First-principles data

Ag2 Al3 Sr1 in #191 by DFT (r2SCAN) => volume per atom 20.2 A^3/atom
P2 Sb2 Si1 Sn1 Zn2 in #1 by DFT (r2SCAN) => reciprocal of the direction-averaged inverse hole effective mass 0.179 m_e, maximum zone-centre phonon frequency ω_max of the modelled cell 436.3 cm^-1, formation energy referenced to the I-4 phases of Zn2SnSiP4 and Zn2SnSiSb4 32.85 meV per atom
O2 Te1 in #43, O self-interstitial, at the defect's most favorable μ limit by r²SCAN with HSE06 band edges (remark: further charges may be stable) => formation energy ΔEf with the Fermi level at the center of the bandgap 1.99 eV
Ni4 Ti1 Zn5 in #123 by DFT (r2SCAN) => Ti-3d N(EF) per eV per Ti atom 1.11, Ni-3d N(EF) per eV per Ni atom 0.48, Zn-3d N(EF) per eV per Zn atom 0.013
Mg1 N4 Ta2 in #63 by hybrid DFT (HSE06) => ion-clamped dielectric constant 9.20, RI 3.03, birefringence magnitude 0.434, reflectance in the transparent region below the gap 0.254, electronic part of the polarisability (αel) 13.6 Å³ per formula unit
Al6 Ba1 Pt4 in #187 by DFT (r2SCAN) => electronic DOS at the Fermi energy 0.34 per eV per atom
Ge1 S1 in #44 by hybrid DFT (HSE06) => calculated band gap of the monolayer 2.42 eV
Mn3Si2Se6 in P-31c by the RPA on the spins' coupling (on r²SCAN+U's orbitals) => energy of antiparallel relative to parallel spins in the random phase approximation -31 meV per magnetic atom
Ag1 Mg8 Rh2 in #65 by DFT (r2SCAN) => volume-normalized absorption cross section of a small nanosphere in water (400–700 nm) 19 μm²/μm³, volume-normalized absorption cross section of a small nanosphere in water (700–1350 nm) 5.4 μm²/μm³
Ga2TeSeS in Cc by r²SCAN+rVV10 => ΔE(VB1–VB2) 0.89 eV
K1 P1 Ru1 in #129 by r²SCAN+rVV10 => electronic DOS g(EF) 0.341 per eV per atom
Cd2 Fe1 Hg1 Te4 in #25, uniaxially strained by +1.5% along [010] by DFT-PBEsol => largest single-site spin moment (m_max) 3.073 Bohr magnetons, energy relative to the unstrained structure 0.948 meV per atom, uniaxial stress (tension positive) 0.629 GPa
Bi2In4S9(001)/InSb(110) stack by r²SCAN+rVV10 => work of separation 0.537 J m-2, minimum interfacial distance 2.47 angstrom, interface dipole barrier 0.510 eV
C9H15F3O3 in #173 by r²SCAN+rVV10 => mean Bader charge on carbon atoms 0.51 e, mean Bader charge on hydrogen atoms 0.05 e, mean Bader charge on oxygen atoms -1.12 e, mean Bader charge on fluorine atoms -0.68 e
Mg31 Ni1 O32 in #221 by r²SCAN+U (remark: without LO-TO splitting) => maximum zone-center phonon frequency (no LO-TO splitting) 631 cm^-1
Ag2 Br1 N1 O3 in #62, F-on-O substitution, 4c site (0.29, 0.25, 0.71) by r²SCAN with HSE06 band edges (remark: By its imaginary polar vibration the perfect crystal would distort at 0 K, and these numbers are for the undistorted form) => ε(0/-) − Ev 1.05 eV, Ec − ε(0/-) 2.07 eV